{"compound": "tetragonal Ag2S (silver sulphide)", "space_group": "P4/nmm", "measured": "Ag2S (P21/c): cohesive energy 3.03 eV per atom (heats of formation); Ag2S (acanthite, P21/c): density 7.2 g/cm³ (printed as specific gravity)", "method": "r2SCAN", "energy above the ground-state hull [meV per atom]": 15, "cohesive energy [eV/atom]": 3.01, "ρ [g/cm³]": 6.08}